DFT results

tetragonal MgCN$_{2}$ (magnesium carbodiimide) (I$\bar{4}$2d) by hybrid DFT (HSE06) -> calculated electronic band gap 5.5 eV
Na2MnU2(C2O4)6·4H2O (P-1) by hybrid DFT (HSE06) -> calculated electronic band gap 3.1 eV
tetragonal calcium lanthanum cobalt arsenide CaLaCo$_{4}$As$_{4}$ (P4/mmm) by HSE12 -> calculated electronic band gap 0.0 eV
tetragonal vanadium molybdenum carbide V$_{3}$MoC$_{4}$ (P4/mmm), with the lattice vectors of V$_{3}$CrC$_{4}$ by HSEsol -> calculated electronic band gap 0.0 eV
orthorhombic CoIr$_{2}$MoSi$_{3}$V$_{2}$ (Amm2) by DFT (r2SCAN) -> calculated electronic band gap 0.0 eV
trigonal cadmium tin selenide CdSn$_{4}$Se$_{5}$ (P3m1) by hybrid DFT (HSE06) -> calculated electronic band gap 0.6 eV
marcasite ruthenium diphosphide, single point on the r2SCAN geometry by G0W0@r²SCAN -> calculated electronic band gap 1.0 eV; vs observed: optical gap = 0.8 eV (single crystal, 298 K, contains 0.85 wt% Sn from flux, optical absorption edge)
Co4PtNi3 (C2/m) by DFT-PBEsol -> calculated electronic band gap 0.0 eV
monoclinic iron gallium chloride FeGaCl$_{6}$ (Cm) by hybrid DFT (HSE06) -> calculated electronic band gap 3.4 eV
triclinic Al$_{2}$BaGeS$_{6}$ (P1) by hybrid DFT (HSE06) -> calculated electronic band gap 3.9 eV
orthorhombic SrZrSe$_{3}$ (strontium zirconium selenide) (Pnma), under uniaxial strain of -0.5% in the [001] direction by SG4 (remark: doubtful: the gap is so narrow that the bands may be crossed or inverted) -> calculated electronic band gap 0.1 eV
Mn3GeI8 (R-3m) by hybrid DFT (HSE06) -> calculated electronic band gap 3.1 eV
wurtzite-stannite Ag$_{2}$S$_{4}$SiZn by GW (G0W0@r²SCAN) -> calculated electronic band gap 2.7 eV; vs observed: Ag2S4SiZn (Pc): optical gap = 3.28 eV
monoclinic barium bismuth oxide Ba$_{8}$Bi$_{4}$O$_{17}$ (Cm) by hybrid DFT (HSE06) -> calculated electronic band gap 1.9 eV
orthorhombic calcium silver silicide Ca$_{5}$Ag$_{2}$Si$_{2}$ (Cmce) by DFT (r2SCAN) -> calculated electronic band gap 0.0 eV
CoPt3Cu4 (C2/m) by HSEsol -> calculated electronic band gap 0.0 eV